Calculations on germanium(IV) sulfide (Ibam) with r2SCAN+D3(BJ) yield a unit cell volume of 310.0 Å³ and a number of atoms in the cell of 12.
Calculations on Eu<sub>7</sub>Tl<sub>3</sub>C<sub>2</sub> (Cmmm) with PBE+U yield a volume of the unit cell of 726.7 Å³ and a number of formula units Z of 2.
With DFT (r2SCAN), we obtain for Pd<sub>4</sub>AuCu (P4/mmm) a cell volume (6 atoms) of 88.70 Å³ and a volume per atom of 14.78 Å³.
With SevenNet-l3i5 (machine-learned potential), we obtain for yttrium pyrogermanate (C2/m) a cell volume V (Z = 2) of 320.1 Å³.
Calculations on Sc3Mg7N2 (P-3m1) with DFT (r2SCAN) yield a cell volume V of 230.0 Å³ and a number of formula units Z of 1.
Calculations on Li<sub>4</sub>CaMgSi<sub>2</sub> (R3m) with PET-OMat-S (machine-learned potential) yield a cell volume (hexagonal axes) of 454.6 Å³, a number of formula units Z of 3 and a volume per atom of 18.94 Å³.
Calculations on Y<sub>2</sub>Ni<sub>2</sub>Br (P6<sub>3</sub>/mmc) with DFT-PBEsol yield a unit-cell volume of 210.3 Å³, a number of atoms in the cell of 10 and a volume per atom of 21.03 Å³.
With DFT (r2SCAN), we obtain for LaAuO<sub>2</sub> (R-3m) a unit-cell volume (hexagonal axes) of 232.7 Å³ and a number of formula units Z of 3.
Calculations on RuNi2Al3 (P4/mmm) with SevenNet-l3i5 (machine-learned potential) yield a volume of the conventional unit cell of 76.04 Å³, a number of atoms in the cell of 6 and a volume per atom of 12.67 Å³.
Calculations on LuUF6 (Fm-3m) with r2SCAN+U yield a unit cell volume (32 atoms) of 713.6 Å³.
Calculations on NaAu<sub>2</sub>Sn (P6<sub>3</sub>/mmc) with DFT (r2SCAN) yield a unit-cell volume (8 atoms) of 169.8 Å³.
Calculations on SrIn<sub>2</sub>As<sub>2</sub> (P2/m) with DFT (r2SCAN) yield a volume of the conventional unit cell (20 atoms) of 565.8 Å³.
With DFT (r2SCAN), we obtain for CdAl<sub>2</sub>GeAs<sub>4</sub> (P-42m) a unit cell volume (8 atoms) of 192.2 Å³.
With SevenNet-0 (machine-learned potential), we obtain for YIrInGa<sub>4</sub> (P4/mmm) a unit cell volume (Z = 1) of 136.1 Å³.
Calculations on ScHf<sub>3</sub>N<sub>5</sub> (Cm) with DFT (r2SCAN) yield a conventional cell volume (18 atoms) of 230.0 Å³.
Calculations on Ti2MoRh (Pm-3m) with MACE-MPA-0 (machine-learned potential) yield a unit cell volume of 243.8 Å³ and a number of atoms in the cell of 16.
With DFT (r2SCAN), we obtain for CuCdAlS<sub>3</sub> (Cm) a unit-cell volume (Z = 2) of 245.5 Å³.
With PET-OMat-S (machine-learned potential), we obtain for RuCuNi (I4mm) a unit-cell volume (Z = 2) of 73.35 Å³.
With DFT-PBE, we obtain for Li<sub>9</sub>Si<sub>4</sub> (P6<sub>3</sub>/mmc) a unit-cell volume of 392.2 Å³ and a number of atoms in the cell of 26.
With PBEsol+D3(BJ), we obtain for Cd<sub>3</sub>SSe<sub>2</sub> (I-4m2) a unit cell volume of 312.3 Å³ and a number of formula units Z of 2.
Calculations on RbLaO<sub>2</sub> (R-3m) with DFT (r2SCAN) yield a unit cell volume (hexagonal axes, Z = 3) of 239.2 Å³.
Calculations on TaPt (P4/mmm) with MACE-MPA-0 (machine-learned potential) yield a conventional cell volume (Z = 1) of 32.71 Å³.
With MACE-MPA-0 (machine-learned potential), we obtain for LaMn<sub>2</sub>Ga<sub>2</sub>C (P4/mmm) a unit-cell volume of 92.06 Å³ and a number of formula units Z of 1.
Calculations on Ag<sub>2</sub>WSe<sub>4</sub> (I-42m) with r2SCAN+rVV10 yield a unit cell volume (14 atoms) of 372.4 Å³.